First-principles data

formula & space group & theory & gravimetric heat capacity (T = 300 K) [kJ/(kg K)] \\
\hline
CdP2 & Pna21 & DFT-r2SCAN & 0.379 \\
monoclinic Mg$_2$HfO$_4$ & C2/m, monoclinic & DFT-r2SCAN & 0.452 \\
orthorhombic Ba$_4$Mn$_3$O$_{10}$ & Cmce, orthorhombic & r²SCAN+U & 0.395 \\
3R-CuScO$_2$ & - & DFT-r2SCAN & 0.561 \\
hexagonal ZrO & P$\bar{6}$2m, hexagonal & DFT-r2SCAN & 0.377 \\
tetragonal Ga$_2$Te$_5$ & I4/m, tetragonal & r²SCAN+rVV10 & 0.219 \\